Task: estimate the r2SCAN+rVV10 result for C7H4N2O2Se (P21).
Answer: nearest neighbours (C–H) 1.08 Å, nearest neighbours (C–N) 1.16 Å, nearest neighbours (O–N) 1.23 Å, nearest neighbours (C–C) 1.38 Å and nearest neighbours (C–Se) 1.83 Å